Simulation summary

At the PBE level, C3 Ni2 Rh7 Zn3 [Pmma] shows a volume of the unit cell of 363.9 Å³ and a number of formula units Z of 2.
At the PET-MAD-S 1.6 (machine-learned potential) level, Ag1 S2 Y1 [R3̄m] shows a volume of the unit cell (hexagonal axes, Z = 3) of 258.4 Å³.
According to r2SCAN, Cu3 K1 Na4 Pt7 [C2/m] has a volume of the unit cell (60 atoms) of 1036 Å³.
At the r2SCAN level, LaCoSb3 [Pbcm] shows a volume of the unit cell (Z = 8) of 989.2 Å³.
According to r2SCAN, Li1 Pu4 Tl5 [P4/mmm] has a volume of the unit cell (Z = 1) of 259.5 Å³.
According to r2SCAN, FeV2Se4 [Cmmm] has a volume of the unit cell of 282.9 Å³ and a number of formula units Z of 2.
According to r²SCAN+rVV10, Ni1 S5 Ti1 Y1 [Pbam] has a volume of the unit cell (32 atoms) of 614.1 Å³.
According to HSEsol, Ag1 Au1 Sn1 [P4/nmm] has a volume of the unit cell (Z = 2) of 118.0 Å³ and a volume per atom of 19.66 Å³.
According to r²SCAN+rVV10, AlCH [P4/nmm] has a volume of the unit cell of 64.98 Å³ and a number of formula units Z of 2.
According to MS2, minium (Pb₃O₄) has a volume of the unit cell of 520.0 Å³ and a number of atoms in the cell of 28.
At the r²SCAN+rVV10 level, Aurivillius-phase Sr₂Bi₄Ti₅O₁₈ [Aea2] shows a volume of the unit cell (116 atoms) of 1442 Å³.
According to r2SCAN, Nd1 Pt1 Sb1 [P6₃mc] has a volume of the unit cell of 146.5 Å³ and a number of formula units Z of 2.
According to PBE+D3(BJ), Re1 S2 Ta1 Te2 [P6̄m2] has a volume of the unit cell of 126.3 Å³, a number of atoms in the cell of 6 and a volume per atom of 21.06 Å³.
According to PBEsol, Se3 W1 [P4/mbm] has a volume of the unit cell of 565.2 Å³ and a number of atoms in the cell of 16.
At the r²SCAN+U level, Fe1 O6 Ru1 Sr2 [P1̄] shows a volume of the unit cell of 120.8 Å³ and a number of atoms in the cell of 10.
At the r2SCAN level, Zr2TcAu [P4/mmm] shows a volume of the unit cell (Z = 1) of 75.04 Å³ and a volume per atom of 18.76 Å³.